Computed values

Formula & Space group & System & Method & Net magnetic moment [μB/atom] \\
\hline
Li11RbS16Sb3Ta & P-1, triclinic & - & PBEsol & 0.00 \\
Sb$_4$AsSe$_7$ & P$\bar{3}$m1, No. 164 & - & rev-vdW-DF2 & 0.00 \\
NaSrP$_3$O$_9$ & P$\bar{1}$, No. 2 & - & r²SCAN+rVV10 & 0.00 \\
(110)-oriented Co$_2$ZnAl$_3$ surface & P4/mmm, No. 123 & t$_{film}$ = 4.0 Å & PBEsol & 0.18 \\